| crystal | space group | case | functional | result |
|---|---|---|---|---|
| ZrNbBi | I4/mmm | - | PET-OMat-S (machine-learned potential) | min. optical phonon freq. at Γ (imag. as negative) 60.74 cm⁻¹ |
| In₃NbS₄ | I-43m | - | DFT-PBEsol | min. optical phonon freq. at Γ (imag. as negative) 22.30 cm⁻¹; ⟨ε∞⟩ 10.17; isotropically averaged refractive index n(λ → ∞) 3.189; refractive index difference ne − no 0.000 |
| Ba₂AuCu | R3m | under uniaxial strain of +1.2% in the [1-100] direction | DFT-r2SCAN | min. optical phonon freq. at Γ (imag. as negative) 45.42 cm⁻¹ |
| kotulskite (palladium monotelluride) | - | under uniaxial strain of -1.5% in the [0001] direction | DFT-HSE06 | min. optical phonon freq. at Γ (imag. as negative) 73.29 cm⁻¹ |
| TiNiCuAl | F-43m | -0.5% biaxial strain in the (001) plane | DFT-HSE06 | min. optical phonon freq. at Γ (imag. as negative) 131.6 cm⁻¹ |
| InAl₃Ga₃P₄Sb₃ | Cm | +3% biaxial (001) strain at constant perpendicular cell length | SevenNet-0+D3(BJ) (machine-learned potential) | min. optical phonon freq. at Γ (imag. as negative) 38.00 cm⁻¹ |
| Ti₄RuPd | P4/mmm | under biaxial strain of -3% in the (001) plane | PET-MAD-S 1.6 (machine-learned potential) | min. optical phonon freq. at Γ (imag. as negative) 88.80 cm⁻¹ |
| NbMoCN | P-6m2 | - | PET-OMat-S (machine-learned potential) | min. optical phonon freq. at Γ (imag. as negative) 108.9 cm⁻¹ |